compound & space group & functional & result \\
\hline
ZnAlON & Pmc21 & DFT (r2SCAN) & single-axis r.m.s. amplitude of vibration of Zn at 0 K 4.1 pm; single-axis r.m.s. amplitude of vibration of Zn at room temperature 7.5 pm \\
CaAl4O7 & C2/c & DFT (r2SCAN) & single-axis r.m.s. amplitude of vibration of O at 0 K 5.6 pm; single-axis r.m.s. amplitude of vibration of O at room temperature 8.7 pm; single-axis r.m.s. amplitude of vibration of Al at 0 K 4.4 pm; single-axis r.m.s. amplitude of vibration of Al at room temperature 7.1 pm; single-axis r.m.s. amplitude of vibration of Ca at 0 K 4.8 pm; single-axis r.m.s. amplitude of vibration of Ca at room temperature 8.4 pm \\
enargite-type Cu₃PS₄ & - & DFT (r2SCAN) & single-axis r.m.s. amplitude of vibration of P at 0 K 4.5 pm; single-axis r.m.s. amplitude of vibration of P at room temperature 7.6 pm; single-axis r.m.s. amplitude of vibration of S at 0 K 4.9 pm; single-axis r.m.s. amplitude of vibration of S at room temperature 8.6 pm; single-axis r.m.s. amplitude of vibration of Cu at 0 K 5.2 pm; single-axis r.m.s. amplitude of vibration of Cu at room temperature 11.5 pm \\